- Sn(100) on VN(001) (rock salt structure): r2SCAN+rVV10 work of interfacial separation per unit area 1.14 J m-2, adhesion work (no more than twice the surface energy of the metal) 1.14 J m-2, contact angle θ 22 °, equilibrium interface separation d$_{eq}$ 2.75 angstrom
- zircon-type GdVO$_{4}$ (100)/hexagonal MoTe$_{2}$ (0001) interface: r2SCAN+rVV10 interface separation energy 0.382 J m-2, shortest interatomic distance across the interface 3.11 angstrom, interface dipole barrier 0.113 eV
- orthorhombic ThS$_{2}$ (001)/hexagonal CdSe (10$\bar{1}$0) interface: r2SCAN+rVV10 interface separation energy 1.01 J m-2, shortest interatomic distance across the interface 2.54 angstrom, interface dipole barrier -0.291 eV
- hexagonal CuI (11$\bar{2}$0)/tetragonal NbO$_{2}$ (101) interface: r2SCAN+rVV10 interface separation energy 0.49 J m-2, shortest interatomic distance across the interface 1.95 angstrom, interface dipole barrier -0.06 eV